First-principles data

Within PBEsol, harmonic, SrIr2Ge2 (I4/mmm) (element: Ge) is found to have a top-to-bottom frequency ratio of the lowest-lying gap in the PBEsol phonon spectrum (1 when there is no gap) of 1.49, a phonon zero-point energy (ZPE) with the PBEsol functional of 29.3 meV per atom, a vibrational entropy at 298 K (PBEsol) of 175.0 J/(mol K), a vibrational heat capacity at 298 K from PBEsol harmonic phonon calculations of 118.0 J/(mol K), an average Ge vibrational frequency (PBEsol) of 205 cm^-1 and a PBEsol rms displacement of Ge along one axis at 298 K of 0.071 Å. TaO2I (Cmcm) was studied in PBEsol, harmonic, where its top-to-bottom frequency ratio of the lowest-lying gap in the PBEsol phonon spectrum (1 when there is no gap) equals 1.19, its phonon zero-point energy (ZPE) with the PBEsol functional equals 53.4 meV per atom and its vibrational entropy at 298 K (PBEsol) equals 111.2 J/(mol K). Within PBEsol, harmonic, TiMoB<sub>4</sub> (P6/mmm) is found to have a top-to-bottom frequency ratio of the lowest-lying gap in the PBEsol phonon spectrum (1 when there is no gap) of 1.21, a phonon zero-point energy (ZPE) with the PBEsol functional of 93.9 meV per atom, a vibrational entropy at 298 K (PBEsol) of 72.0 J/(mol K) and a vibrational heat capacity at 298 K from PBEsol harmonic phonon calculations of 93.6 J/(mol K). LiTl<sub>4</sub>Cl<sub>5</sub> (P4/m) (element: Li) was studied in PBEsol, harmonic, where its top-to-bottom frequency ratio of the lowest-lying gap in the PBEsol phonon spectrum (1 when there is no gap) equals 1.12, its phonon zero-point energy (ZPE) with the PBEsol functional equals 18.2 meV per atom, its vibrational entropy at 298 K (PBEsol) equals 508 J/(mol K), its vibrational heat capacity at 298 K from PBEsol harmonic phonon calculations equals 243 J/(mol K), its average Li vibrational frequency (PBEsol) equals 258 cm^-1 and its PBEsol rms displacement of Li along one axis at 298 K equals 0.184 Å. Pd<sub>4</sub>Au<sub>3</sub>Hg (Im-3m) was studied in PBEsol, harmonic, where its top-to-bottom frequency ratio of the lowest-lying gap in the PBEsol phonon spectrum (1 when there is no gap) equals 1.06, its phonon zero-point energy (ZPE) with the PBEsol functional equals 22.0 meV per atom, its vibrational entropy at 298 K (PBEsol) equals 336.8 J/(mol K) and its vibrational heat capacity at 298 K from PBEsol harmonic phonon calculations equals 193.6 J/(mol K). Within PBEsol, harmonic, AgBiSe<sub>2</sub> (P-3m1) is found to have a top-to-bottom frequency ratio of the lowest-lying gap in the PBEsol phonon spectrum (1 when there is no gap) of 1, a phonon zero-point energy (ZPE) with the PBEsol functional of 17.2 meV per atom and a vibrational entropy at 298 K (PBEsol) of 190.4 J/(mol K). Within PBEsol, harmonic, LuOCl (P4/nmm) is found to have a top-to-bottom frequency ratio of the lowest-lying gap in the PBEsol phonon spectrum (1 when there is no gap) of 1.48, a phonon zero-point energy (ZPE) with the PBEsol functional of 46.6 meV per atom and a vibrational entropy at 298 K (PBEsol) of 84.9 J/(mol K). Within PBEsol, harmonic, Ra2CaMoO6 (Fm-3m) is found to have a top-to-bottom frequency ratio of the lowest-lying gap in the PBEsol phonon spectrum (1 when there is no gap) of 1.03, a phonon zero-point energy (ZPE) with the PBEsol functional of 52.5 meV per atom, a vibrational entropy at 298 K (PBEsol) of 267 J/(mol K) and a vibrational heat capacity at 298 K from PBEsol harmonic phonon calculations of 207 J/(mol K). Within PBEsol, harmonic, Ir<sub>2</sub>BeGe<sub>2</sub> (P-3m1) (element: Ge) is found to have a top-to-bottom frequency ratio of the lowest-lying gap in the PBEsol phonon spectrum (1 when there is no gap) of 1.71, a phonon zero-point energy (ZPE) with the PBEsol functional of 33.9 meV per atom, a vibrational entropy at 298 K (PBEsol) of 168.5 J/(mol K), an average Ge vibrational frequency (PBEsol) of 187 cm^-1, a mean force constant of Ge (PBEsol) of 162 N/m and a PBEsol rms displacement of Ge along one axis at 0 K of 0.0383 Å. ScAu<sub>4</sub> (I4/m) (element: Au) was studied in PBEsol, harmonic, where its top-to-bottom frequency ratio of the lowest-lying gap in the PBEsol phonon spectrum (1 when there is no gap) equals 1.5, its phonon zero-point energy (ZPE) with the PBEsol functional equals 21.8 meV per atom, its vibrational entropy at 298 K (PBEsol) equals 212.5 J/(mol K), its average Au vibrational frequency (PBEsol) equals 93 cm^-1, its mean force constant of Au (PBEsol) equals 111 N/m and its PBEsol rms displacement of Au along one axis at 0 K equals 0.0324 Å. Within PBEsol, harmonic, TbCo2Si2 (I4/mmm) is found to have a top-to-bottom frequency ratio of the lowest-lying gap in the PBEsol phonon spectrum (1 when there is no gap) of 1.38, a phonon zero-point energy (ZPE) with the PBEsol functional of 47.5 meV per atom and a vibrational entropy at 298 K (PBEsol) of 122.5 J/(mol K). AcTe (Fm-3m) was studied in PBEsol, harmonic, where its top-to-bottom frequency ratio of the lowest-lying gap in the PBEsol phonon spectrum (1 when there is no gap) equals 1.49, its phonon zero-point energy (ZPE) with the PBEsol functional equals 16.6 meV per atom and its vibrational entropy at 298 K (PBEsol) equals 98.4 J/(mol K).